Computed values

According to r²SCAN+U, InSnMoO6 (P42nm) has a hole effective mass in the ab plane of 2.4 m_e and a hole effective mass along c of 2.9 m_e.
At the r2SCAN level, SrMnPoO$_6$ (P312) shows a hole effective mass in the ab plane of 18 m_e and a hole effective mass along c of 12 m_e.
According to r²SCAN+rVV10, RbHg2VBr8 (P-1) has an effective hole mass 20° away from the [10−1] direction of 3.9 m_e, a hole effective mass m$_h$* at 6° from [010] of 5.6 m_e and an effective hole mass 11° away from the [1−11] direction of 17 m_e.
At the r²SCAN+rVV10 level, AgPb$_2$BrCl$_4$ (C2/m) shows an effective hole mass 11° away from the [101] direction of 1.4 m_e, an effective mass of holes in the b direction of 1.9 m_e and an effective hole mass 13° away from the [10−1] direction of 2.7 m_e.
According to r2SCAN, EuY(BO$_3$)$_2$ (R-3) has a hole effective mass in the ab plane of 2.0 m_e and a hole effective mass along c of 2.5 m_e.
At the r2SCAN level, Zn$_8$O$_2$(BO$_3$)$_3$(OH)$_3$ (R32) shows a hole effective mass in the ab plane of 9.7 m_e and a hole effective mass along c of 11 m_e.
According to r2SCAN, SrYBO$_4$ (P2$_1$/m) has an effective mass of holes in the b direction of 0.89 m_e, an effective hole mass 22° away from the [101] direction of 7.2 m_e and an effective hole mass 4° away from the [10−1] direction of 22 m_e.
At the r²SCAN+U+rVV10 level, MnCl4 (P2/c) shows an effective hole mass 2° away from the [101] direction of 2.2 m_e, an effective mass of holes in the b direction of 2.6 m_e and an effective mass of holes in the [10−1] direction of 8.2 m_e.